Formula; Symmetry; Method; Result
Na3TeF; Pm-3m; DFT-PBEsol; "conventional cell volume 102.1 Å³; number of formula units Z 1; volume per atom 20.42 Å³"
Ba2NbIrO6; Fm-3m; SevenNet-l3i5 (machine-learned potential); "unit cell volume 555.1 Å³; number of formula units Z 4"
Pt2CuAl; No. 123; DFT (r2SCAN); unit cell volume (4 atoms) 55.00 Å³
Zn5O4S; No. 194; DFT (r2SCAN); "cell volume V 218.6 Å³; number of formula units Z 2"
B-Ta2O5; -; r2SCAN+SOC; unit cell volume (28 atoms) 334.8 Å³
Fe2Li6CuAg; No. 8; PET-OMat-S (machine-learned potential); unit cell volume (Z = 2) 292.8 Å³
tetragonal BaNi2As2; -; PET-OMat-S (machine-learned potential); "unit-cell volume 203.2 Å³; number of atoms in the cell 10"
Ruddlesden-Popper Ba2PbO4; -; DFT (r2SCAN); "cell volume V 248.6 Å³; number of formula units Z 2"
Ho3CrB7; No. 63; DFT (r2SCAN); volume of the unit cell (44 atoms) 502.0 Å³
Ti4V2CN; P-3m1; DFT (LDA); cell volume V (8 atoms) 98.56 Å³
WCrB8; C2/m; MACE-MPA-0 (machine-learned potential); unit cell volume (Z = 2) 161.7 Å³
AlGaPAs; No. 25; DFT-PBEsol; "cell volume V 86.08 Å³; number of formula units Z 1"
Nb4Mn3Ge; No. 139; DFT (r2SCAN); "cell volume 258.9 Å³; number of atoms in the cell 16"
Ca2Al3; No. 43; optB86b-vdW; "unit-cell volume 961.7 Å³; number of atoms in the cell 40; volume per atom 24.04 Å³"
VGe2; No. 70; PET-OMAD-S (machine-learned potential); "unit cell volume 341.8 Å³; number of atoms in the cell 24"
MnCo2Tl3; No. 123; SevenNet-0 (machine-learned potential); conventional cell volume (6 atoms) 109.7 Å³